First-principles data

1. monoclinic HfO2 (space group P21/c), Zr on Hf's site next to interstitial Li: r2SCAN meta-GGA (remark: some electrons of Zr_Hf–Li_i(0) may be the host's own) Eb for Zr_Hf (q = 0) + Liᵢ (q = 0) ⇌ (Zr_Hf-Liᵢ) (q = 0) (positive means attraction) 0.24 eV
2. rutile GeO₂ (space group P4₂/mnm), substitutional As impurity at the Ge site complexed with the Ge vacancy: HSE06 hybrid DFT (remark: the host may rearrange around As_Ge–v_Ge(0); As_Ge–v_Ge can rearrange into a lower defect; v_Ge(0) can rearrange into a lower defect; the host may rearrange around v_Ge(0); v_Ge can rearrange into a lower defect) Eb for neutral pair from neutral constituents (positive means attraction) 3.05 eV
3. baddeleyite (O₂Zr), substitutional Al impurity at the Zr site complexed with a substitutional Ca impurity at the Zr site: r2SCAN meta-GGA (remark: the host may rearrange around Al_Zr–Ca_Zr(-1); the host may rearrange around Ca_Zr(0)) Eb for Al_Zr (q = -1) + Ca_Zr (q = 0) ⇌ (Al_Zr-Ca_Zr) (q = -1) (positive means attraction) 1.23 eV
4. alpha-Al₂O₃, substitutional C impurity at the Al site complexed with a substitutional Zn impurity at the Al site: r2SCAN meta-GGA Eb for C_Al (q = +2) + Zn_Al (q = +1) ⇌ (C_Al-Zn_Al) (q = +3) (positive means attraction) -0.14 eV, Eb for C_Al (q = +2) + Zn_Al (q = 0) ⇌ (C_Al-Zn_Al) (q = +2) (positive means attraction) 0.52 eV, Eb for C_Al (q = +1) + Zn_Al (q = 0) ⇌ (C_Al-Zn_Al) (q = +1) (positive means attraction) 0.56 eV, Eb for C_Al (q = +1) + Zn_Al (q = -1) ⇌ (C_Al-Zn_Al) (q = 0) (positive means attraction) 0.82 eV, Eb for C_Al (q = 0) + Zn_Al (q = -1) ⇌ (C_Al-Zn_Al) (q = -1) (positive means attraction) 0.37 eV, Eb for C_Al (q = -1) + Zn_Al (q = -1) ⇌ (C_Al-Zn_Al) (q = -2) (positive means attraction) -0.03 eV